compound	functional	result
P6/mmm AlB2(10-11) on P-421m AgYTe2(101)	r2SCAN+rVV10	shortest distance across 2.28 Å; interface dipole -0.147 eV
P213 RhSi(110) on Fm-3m LiBr(110)	r2SCAN+rVV10	shortest distance across 2.86 Å; interface dipole 0.51 eV
AlSb(100) on top of CdZnTe2(001) [zincblende (100)], fit 4	r2SCAN+rVV10	shortest distance across 2.59 Å
ZrSi2(010) on top of Ga2AsP(001) [zincblende (100)]	r2SCAN+rVV10	shortest distance across 2.52 Å
Pm-3m TiTc(110) on Fd-3m La2Zr2O7(110)	r2SCAN+rVV10	shortest distance across 1.98 Å; interface dipole 1.86 eV
Im-3m Fe(100) on Fm-3m NaF(100)	r2SCAN+rVV10	shortest distance across 2.24 Å; interface dipole 1.62 eV
Ag(110) on top of Ge2As2Te5(0001)	r2SCAN+rVV10	shortest distance across 2.74 Å; interface dipole -0.00293 eV
MgSiAs2(001) on top of GaAs(100), fit 2	r2SCAN+rVV10	shortest distance across 2.35 Å
Fm-3m NiSi2(110) on Fd-3m C(100), fit 3	r2SCAN+rVV10	shortest distance across 1.88 Å
LaPt2(100) on top of cubic CdS(100)	r2SCAN+rVV10	shortest distance across 2.63 Å; interface dipole -1.41 eV
Cs2O(0001) on top of cubic C(111), fit 4	r2SCAN+rVV10	shortest distance across 3.11 Å
Bi2GeO5(100) on top of Cu2ZnSnS4(100)	r2SCAN+rVV10	shortest distance across 1.94 Å
Nb5Te4(100) on top of LuNbO4(010)	r2SCAN+rVV10	shortest distance across 2.68 Å; interface dipole -0.21 eV
SiO2(100) (I-42d) on top of InGaP2(100) [zincblende (110)]	r2SCAN+rVV10	shortest distance across 1.83 Å
NiSb2(110) on top of Bi2Se3O10(100)	r2SCAN+rVV10	shortest distance across 1.93 Å; interface dipole -1.59 eV
Au(100) on top of ZnAl2Te4(100)	r2SCAN+rVV10	shortest distance across 2.39 Å; interface dipole -0.0374 eV
TiAl(001) on top of Ge2As2Te5(0001)	r2SCAN+rVV10	shortest distance across 2.65 Å; interface dipole 0.291 eV
Fm-3m GdSb(100) on Pa-3 MgSe2(100)	r2SCAN+rVV10	shortest distance across 2.87 Å; interface dipole -0.52 eV
Nb5N6(10-10) on top of NbAs(001)	r2SCAN+rVV10	shortest distance across 2.12 Å
ZrN(100) on top of Cu2HgSiSe4(010)	r2SCAN+rVV10	shortest distance across 2.80 Å; interface dipole -2.68 eV
Pt(110) on top of monoclinic Ga2O3(100)	r2SCAN+rVV10	shortest distance across 2.27 Å; interface dipole 0.738 eV
P-6m2 TaN(11-20) on P4/mmm TlAlF4(001)	r2SCAN+rVV10	shortest distance across 2.50 Å; interface dipole 1.67 eV
SnF4(001) on top of InP(100)	r2SCAN+rVV10	shortest distance across 2.10 Å
LaS(100) on top of AgAlS2(101)	r2SCAN+rVV10	shortest distance across 2.73 Å; interface dipole -2.68 eV